1T-PtTe2
functional: MS2
cell volume V (Z = 1): 71.86 Å³

monoclinic NaScSTe [Cc]
functional: DFT-PBEsol
remark: doubtful: it relaxed to a cell whose proportions differ from the given one's by over 8%
cell volume V (Z = 4): 398.1 Å³

MnNb2O6 [Pbcn]
functional: r²SCAN+U
cell volume V (36 atoms): 425.2 Å³

orthorhombic GdPoI [Pmmn]
functional: r²SCAN+rVV10
cell volume V: 240.6 Å³
number of formula units Z: 2

tetragonal Ba2Ca6Zn3Ag intermetallic [I4mm]
functional: DFT-HSE06
cell volume V (Z = 2): 825.8 Å³

hexagonal LiLa3GeS7 [P6_3]
functional: r²SCAN+rVV10
cell volume V (24 atoms): 539.5 Å³
volume per atom: 22.48 Å³

cubic MnO2 (manganese oxide) [Fd-3m]
functional: DFT-PBEsol
remark: not the ground state
cell volume V: 515.9 Å³
number of atoms in the cell: 48

hexagonal Nb5MoC6 (niobium molybdenum carbide) [P-62m]
functional: OFR2
cell volume V (12 atoms): 135.5 Å³

tetragonal Sc2InN3 (scandium indium nitride) [I4/mmm]
functional: DFT-PBEsol
cell volume V: 139.6 Å³
number of atoms in the cell: 12
volume per atom: 11.63 Å³

TcF6 [P-31m]
functional: DFT (LDA)
cell volume V (7 atoms): 78.39 Å³
volume per atom: 11.20 Å³

Ag3Cu3Sn2 [Pm]
functional: DFT-PBEsol
cell volume V (8 atoms): 128.6 Å³

rhombohedral PtSiCSn [R3m]
functional: optB88-vdW
cell volume V (hexagonal axes): 190.9 Å³
number of formula units Z: 3

trigonal LaScNi2Sn2 intermetallic [P-3m1]
functional: DFT-PBEsol
cell volume V (6 atoms): 121.8 Å³
volume per atom: 20.30 Å³

Sc3In2N5 [I4/mmm]
functional: revTPSS
cell volume V (20 atoms): 240.5 Å³

cubic K2ZnPdF6 (potassium zinc palladium fluoride) [Fm-3m]
functional: DFT-r2SCAN
cell volume V: 577.6 Å³
number of atoms in the cell: 40

tetragonal Hf3ZrO8 (hafnium zirconium oxide) [I-42m]
functional: rVV10+U
cell volume V: 277.3 Å³
number of formula units Z: 2

rhombohedral CaInAs (calcium indium arsenide) [R3m]
functional: DFT-PBEsol
cell volume V (hexagonal axes, 9 atoms): 239.8 Å³

hexagonal PtRhCu6 intermetallic [P-6m2]
functional: PW91
cell volume V: 101.8 Å³
number of atoms in the cell: 8

alpha-Ti
functional: AM05
cell volume V (2 atoms): 33.73 Å³

orthorhombic Sc3ZrN4 (scandium zirconium nitride) [Cmmm]
functional: DFT-r2SCAN
cell volume V (Z = 2): 184.5 Å³

trigonal Ba2Zn6In intermetallic [P-3m1]
functional: DFT-PBEsol
cell volume V (Z = 1): 198.3 Å³

tetragonal Ba2SrCaTi4O12 [I4/mmm]
functional: rigid-ion Morse (force field)
cell volume V: 491.3 Å³
number of atoms in the cell: 40

tetragonal LiGaSiSe4 [I-4]
functional: DFT-PBEsol
cell volume V: 338.6 Å³
number of formula units Z: 2

orthorhombic Sn [Cmcm]
functional: DFT-PBEsol
cell volume V (24 atoms): 902.6 Å³